Calculated properties

r2SCAN predicts that La2Pd8As (space group Amm2, No. 38) has a CIELAB lightness L* of 80, a CIELAB red-green coordinate a* of 1, a color parameter b* of 4 and a CIE 1976 a,b chroma of 4.